DFT results

formula  case  functional  lowest optical phonon at the zone centre (negative if imaginary) [cm⁻¹]
RuNiCl6  sheet, +1% biaxial strain in its plane  MACE-MPA-0 (machine-learned potential)  91.98